First-principles data

[r²SCAN+rVV10] SbTe3 [Pmmm, orthorhombic]: colour CIELAB (L*) = 96, colour CIELAB (a*) = 0.00, colour CIELAB (b*) = 0.00, colour CIELAB (C*) = 0.00
[r²SCAN + spin-orbit coupling] Ni3Pt [Imm2]: magnetic anisotropy constant = 3.44 MJ/m³, magnetic anisotropy energy = 0.34 meV per magnetic atom, magnetic anisotropy field = 13 T, magnetic hardness parameter = 3.23, bound on the energy product = 82 kJ/m³, spin magnetisation = 0.64 T [experiment: Ni0.75Pt0.25 (alloy): saturation moment per atom = 0.44 μB]